DFT results

Formula, Symmetry, Case, Theory, Theoretical band gap [eV], measured
NiSb2O4, P42/mbc, -, r²SCAN+U+rVV10, 2.3, -
La2KCsO4, Pm, -, DD-r²SCANH with spin-orbit coupling, 6.0, -
ScKSe2, R-3m, -, an optimally tuned hybrid with spin-orbit coupling, 2.8, -
thorium titanate, C2/c, -, HSE06, 4.9, -
indium sulfide, Imm2, -, LDA, 0.6, "In2S3 (β, I41/amd): band gap 2.0 eV"
Al2LiNaTe4, I-4, -, r²SCAN+rVV10, 2.8, -
La2Na2O2Br5, C2/m, -, HSE06, 3.6, -
Al3NiReLi, P4mm, -, r²SCAN+rVV10, 0.0, -
GaCuK2P2, Pmmn, -, HSE06, 0.7, -
cadmium sulfide, Cmc21, -, HSE06@PBE, 2.1, "CdS (wurtzite, P63mc): band gap 2.5 eV"
Zn4Te2SSe, Amm2, at 2 gigapascals, HSE06@PBE, 1.9, -
beta-silicon nitride, -, +3.6% biaxial (0001) strain at constant perpendicular cell length, GFN1-xTB (tight binding), 4.1, unstrained Si3N4 (amorphous): band gap 5.0 eV (stoichiometric)